Computed values

We ran r2SCAN+rVV10 on monoclinic La$_{2}$Sr$_{3}$Te$_{6}$Y (C2/m, #12) and found that its plasma frequency is 3.16 eV, its rms Fermi velocity is 5.27 ×10⁵ m/s, its resistivity times mean free path is 27.4 ×10⁻¹⁶ Ω m², its lowest plasma frequency is 2.69 eV, its highest plasma frequency is 3.41 eV and its resistivity times mean free path along best axis is 24.4 ×10⁻¹⁶ Ω m². We ran HSE06+D3 on trigonal AgBaCuTe$_{2}$ (P3m1, #156) and found that its formation energy is -0.85 eV per atom. We ran r2SCAN+rVV10 on triclinic I$_{2}$S$_{2}$Ta (P$\bar{1}$, #2) and found that its electrons per atom (filled shells, Ta 5d) is 3.9, its electrons per atom (filled shells, S 3p) is 4.1, its electrons per atom (filled shells, I 5p) is 5.2 and its band centre from the valence band top (filled shells, I 5p) is -2.57 eV. We ran r²SCAN on a (42$\bar{1}$) slab of monoclinic ordered Mg$_{0.4}$Hg$_{0.2}$Zn$_{0.4}$Se (C2, #5) and found that its surface energy is 0.42 J/m². We ran r2SCAN+rVV10 on rhombohedral BiScSeY (R3m, #160) and found that its mean Bader basin volume (Y) is 18.2 Å³, its mean Bader basin volume (Sc) is 12.1 Å³, its mean Bader basin volume (Bi) is 39.5 Å³ and its mean Bader basin volume (Se) is 31.9 Å³. We ran r²SCAN on rhombohedral Bi$_{3}$LuO$_{6}$ (R$\bar{3}$, #148) and found that its bulk modulus is 58 GPa. When triclinic GaH$_{2}$O$_{6}$Pu (P$\bar{1}$, #2) is calculated with HSE, the computed band gap is 2.85 eV. When Zn2SnSe4 (I-42m) is calculated with r2SCAN+rVV10 shifted to the HSE06 gap, the refractive index at long wavelengths is 2.66, the electronic permittivity is 7.05, the refractive index at 589 nm is 3.05, the birefringence at long wavelengths is 0.039, the birefringence at 589 nm is 0.086 and the onset of direct absorption at 1 per μm is 2.00 eV. We ran r²SCAN on orthorhombic GeNY$_{3}$ (Cmcm, #63) and found that its shear modulus is 57.0 GPa, its Young's modulus is 142 GPa, its Poisson ratio is 0.25, its density is 5.57 g/cm³, its hydrostatic bulk modulus is 93.7 GPa and its universal anisotropy index is 0.30. We ran r²SCAN on Mn2TiGa (Fm-3m) and found that its volume is 14.2 Å³ per atom. We ran r²SCAN on monoclinic CuO$_{7}$Y$_{4}$ (C2/m, #12) (remark: has imaginary modes) and found that its most imaginary phonon frequency is -132 cm-1, its highest phonon frequency is 645 cm-1 and its highest longitudinal phonon frequency at gamma is 645 cm-1. When monoclinic Cd$_{2}$I$_{8}$Tc (C2/m, #12) is calculated with r2SCAN+rVV10, the magnetic moment is 0.00 μB per atom.